{"compound": "WSTe/zirconium disulfide van der Waals heterostructure", "method": "HSE06 with r2SCAN's spin-orbit shift", "remark": "unreliable, as it has next to no gap", "theoretical lower sheet's gap [eV]": 1.98, "theoretical upper sheet's gap [eV]": 1.65}
{"compound": "PtTeSe/hafnium diselenide van der Waals heterostructure", "method": "HSE06 with r2SCAN's spin-orbit shift", "theoretical lower sheet's gap [eV]": 1.13, "theoretical upper sheet's gap [eV]": 1.13}
{"compound": "tungsten diselenide/germanium diiodide van der Waals heterostructure", "method": "HSE06 with r2SCAN's spin-orbit shift", "theoretical lower sheet's gap [eV]": 2.66, "theoretical upper sheet's gap [eV]": 1.72}
{"compound": "tin diselenide/Mo0.5W0.5Te2 van der Waals heterostructure", "method": "HSE06 with r2SCAN's spin-orbit shift", "remark": "unreliable, as it has next to no gap", "theoretical lower sheet's gap [eV]": 1.29, "theoretical upper sheet's gap [eV]": 1.45}
{"compound": "WSeTe/ZrSSe van der Waals heterostructure", "method": "HSE06 with r2SCAN's spin-orbit shift", "remark": "unreliable, as it has next to no gap", "theoretical lower sheet's gap [eV]": 1.376, "theoretical upper sheet's gap [eV]": 1.493}
{"compound": "titanium nitride bromide/cadmium iodide van der Waals heterostructure", "method": "HSE06 with r2SCAN's spin-orbit shift", "theoretical lower sheet's gap [eV]": 3.116, "theoretical upper sheet's gap [eV]": 1.597}
{"compound": "PtTeSe on ZrSSe", "method": "HSE06 with r2SCAN's spin-orbit shift", "theoretical lower sheet's gap [eV]": 1.38, "theoretical upper sheet's gap [eV]": 1.13}
{"compound": "gallium selenide/ZnPS3 van der Waals heterostructure", "method": "HSE06 with r2SCAN's spin-orbit shift", "theoretical lower sheet's gap [eV]": 3.430, "theoretical upper sheet's gap [eV]": 2.983}
{"compound": "Mo0.5W0.5S2/MoTeSe van der Waals heterostructure", "method": "HSE06 with r2SCAN's spin-orbit shift", "theoretical lower sheet's gap [eV]": 1.592, "theoretical upper sheet's gap [eV]": 2.051}
{"compound": "GeS on PtSe2", "method": "HSE06 with r2SCAN's spin-orbit shift", "theoretical lower sheet's gap [eV]": 1.741, "theoretical upper sheet's gap [eV]": 2.380}
{"compound": "lanthanum oxybromide/gallium selenide van der Waals heterostructure", "method": "HSE06 with r2SCAN's spin-orbit shift", "theoretical lower sheet's gap [eV]": 2.98, "theoretical upper sheet's gap [eV]": 5.54}
{"compound": "molybdenum trioxide/palladium diselenide van der Waals heterostructure", "method": "HSE06 with r2SCAN's spin-orbit shift", "remark": "unreliable, as it has next to no gap", "theoretical lower sheet's gap [eV]": 2.25, "theoretical upper sheet's gap [eV]": 3.04}
{"compound": "Mo0.5W0.5Te2/tungsten disulfide van der Waals heterostructure", "method": "HSE06 with r2SCAN's spin-orbit shift", "theoretical lower sheet's gap [eV]": 2.044, "theoretical upper sheet's gap [eV]": 1.286}
{"compound": "bismuth oxyiodide/tungsten disulfide van der Waals heterostructure", "method": "HSE06 with r2SCAN's spin-orbit shift", "theoretical lower sheet's gap [eV]": 2.044, "theoretical upper sheet's gap [eV]": 2.015}
{"compound": "gallium germanium telluride/antimony triiodide van der Waals heterostructure", "method": "HSE06 with r2SCAN's spin-orbit shift", "theoretical lower sheet's gap [eV]": 2.42, "theoretical upper sheet's gap [eV]": 1.58}